{"formula": "kesterite-type copper zinc germanium sulfide", "xc": "NEVPT2", "Co²⁺ ⁴T_1(F) absorption band energy [eV]": 0.944, "E(⁴T_1(P)) of Co²⁺ [eV]": 2.42}